Computed values

| compound | space group | method | energy above the convex hull [meV per atom] | cohesive energy Ec [eV/atom] | Fermi-level density of states [per eV per atom] | band-structure Sommerfeld coefficient γ_band [mJ/(mol K²)] | mass per unit volume [g/cc] |
|---|---|---|---|---|---|---|---|
| Mn4AlGe | Pmc21 | DFT-r2SCAN | 39 | 3.57 | 0.68 | 9.66 | 6.24 |